Computed values

We ran r2SCAN on CsCl-type BeCo and found that its cell volume (2 atoms) is 17.04 Å³ and its volume per atom is 8.520 Å³.
We ran HSE06 on V<sub>4</sub>Sc<sub>2</sub>AgKO<sub>14</sub> (No. 4) and found that its cell volume is 729.5 Å³ and its number of formula units Z is 2.
When V<sub>3</sub>CaSb<sub>4</sub> (No. 69) is calculated with r2SCAN, the volume of the unit cell (64 atoms) is 1380 Å³ and the volume per atom is 21.56 Å³.
When Zn<sub>2</sub>AuGe (No. 123) is calculated with r2SCAN, the conventional cell volume is 65.41 Å³, the number of atoms in the cell is 4 and the volume per atom is 16.35 Å³.
When SnGe (P3m1) is calculated with PBEsol, the volume of the conventional unit cell is 228.4 Å³, the number of formula units Z is 4 and the volume per atom is 28.56 Å³.
We ran rVV10 on PNO<sub>2</sub>H<sub>6</sub> (No. 12) and found that its volume of the unit cell (20 atoms) is 176.0 Å³.
We ran r2SCAN on CaGe<sub>2</sub>Ir<sub>2</sub> (No. 139) and found that its volume of the conventional unit cell is 185.1 Å³ and its number of atoms in the cell is 10.
When ZnOsHf<sub>2</sub> (No. 123) is calculated with r2SCAN, the volume of the conventional unit cell (Z = 1) is 69.52 Å³.
When ZrGeSi<sub>2</sub>O<sub>8</sub> (No. 12) is calculated with PET-OMat-S (machine-learned potential), the cell volume is 231.9 Å³, the number of formula units Z is 2 and the volume per atom is 9.662 Å³.
When HfSeS4 (P-1) is calculated with r²SCAN+D3(BJ), the cell volume V is 131.7 Å³ and the number of formula units Z is 1.
When Co2Ga2GeSb (R3m) is calculated with PBEsol, the volume of the unit cell (hexagonal axes, Z = 3) is 282.8 Å³ and the volume per atom is 15.71 Å³.
We ran r2SCAN on Sr2Zn4In3Ge (P-4m2) and found that its unit-cell volume is 231.3 Å³ and its number of atoms in the cell is 10.
When GaSe5SCl3 (Cm) is calculated with rev-vdW-DF2, the cell volume (Z = 2) is 661.2 Å³ and the volume per atom is 33.06 Å³.
When HgZnTe<sub>2</sub> (No. 8) is calculated with PBEsol, the cell volume (16 atoms) is 500.7 Å³ and the volume per atom is 31.29 Å³.
We ran rVV10 on Si<sub>3</sub>Te<sub>4</sub> (No. 166) and found that its unit cell volume (hexagonal axes, 21 atoms) is 568.0 Å³.
When CsRbLi2S2 (P4mm) is calculated with Hartree-Fock (remark: doubtful: the cell isn't fully relaxed), the cell volume V (6 atoms) is 166.4 Å³ and the volume per atom is 27.73 Å³.
We ran LDA on B<sub>5</sub>P<sub>3</sub>As<sub>2</sub> (No. 160) and found that its volume of the unit cell (hexagonal axes) is 362.1 Å³ and its number of formula units Z is 3.
When γ''-Ni<sub>3</sub>Nb (No. 139) is calculated with CHGNet 0.3.0 (machine-learned potential), the cell volume is 99.51 Å³, the number of formula units Z is 2 and the volume per atom is 12.44 Å³.
We ran N12 on NiFeZr<sub>4</sub>As<sub>2</sub> (No. 6) and found that its conventional cell volume is 135.7 Å³ and its number of atoms in the cell is 8.
When IrNiSc<sub>2</sub> (No. 65) is calculated with MACE-MPA-0 (machine-learned potential), the unit cell volume is 131.4 Å³ and the number of atoms in the cell is 8.
When FePtNi2 (R-3m) is calculated with PBEsol, the conventional cell volume (hexagonal axes) is 145.0 Å³ and the number of atoms in the cell is 12.
When Hg<sub>3</sub>Mg<sub>3</sub>S<sub>4</sub>Te<sub>2</sub> (No. 156) is calculated with PBEsol, the unit cell volume (12 atoms) is 323.0 Å³.
We ran LAK on Ni<sub>2</sub>Sc (No. 227) and found that its volume of the conventional unit cell (24 atoms) is 335.3 Å³.
When SnBa<sub>2</sub>As<sub>4</sub> (No. 122) is calculated with r2SCAN, the unit-cell volume (28 atoms) is 905.0 Å³ and the volume per atom is 32.32 Å³.
When CdMn<sub>2</sub>Ti (No. 123) is calculated with WC (remark: doubtful), the unit-cell volume is 57.75 Å³, the number of formula units Z is 1 and the volume per atom is 14.44 Å³.
When Au<sub>2</sub>Pt<sub>3</sub>Ti (No. 65) is calculated with r²SCAN+rVV10, the cell volume V is 187.9 Å³, the number of atoms in the cell is 12 and the volume per atom is 15.66 Å³.
We ran PBEsol on K2NiF4-type MnSr<sub>2</sub>O<sub>4</sub> and found that its unit-cell volume is 175.6 Å³ and its number of formula units Z is 2.
When CuLi<sub>2</sub>CsO<sub>2</sub> (No. 139) is calculated with MACE-MPA-0 (machine-learned potential), the unit-cell volume is 174.2 Å³, the number of formula units Z is 2 and the volume per atom is 14.51 Å³.
When BiZnPd<sub>5</sub> (No. 123) is calculated with PET-OMat-S (machine-learned potential), the unit cell volume is 123.0 Å³ and the number of atoms in the cell is 7.
We ran optPBE-vdW on AlIrNbLi (No. 93) and found that its cell volume is 243.2 Å³ and its number of atoms in the cell is 16.
We ran r²SCAN+D3(BJ) on neon (No. 229) (remark: doubtful: two programs disagree under rVV10) and found that its conventional cell volume is 35.36 Å³ and its number of atoms in the cell is 2.
We ran HSE06 on Ta<sub>2</sub>HfN (No. 129) and found that its conventional cell volume is 121.1 Å³ and its number of formula units Z is 2.